Simulation summary

crystal, space group, method, result
CaC7, No. 65, DFT (PBEsol), conventional cell volume (Z = 4) 335.0 Å³
GaB3P3Sb, No. 8, MS-B86bl, unit cell volume (16 atoms) 244.8 Å³
CaHg7Zn24S32, Cm, r2SCANh, cell volume V (Z = 2) 2700 Å³; volume per atom 21.09 Å³
InGa3Bi4S4, No. 1, HSE06+D3(BJ), unit-cell volume 310.1 Å³; number of formula units Z 1
AuBr3, No. 2, PET-OMAD-S+D3(BJ) (machine-learned potential), unit cell volume (Z = 2) 218.5 Å³; volume per atom 27.31 Å³
Hf3Zr2In, No. 65, DFT (r2SCAN), unit cell volume 267.5 Å³; number of formula units Z 2
HfZrAg, No. 129, DFT (r2SCAN), unit cell volume (Z = 2) 124.9 Å³
InAsTe3, No. 156, r2SCAN+rVV10, unit cell volume (Z = 1) 150.2 Å³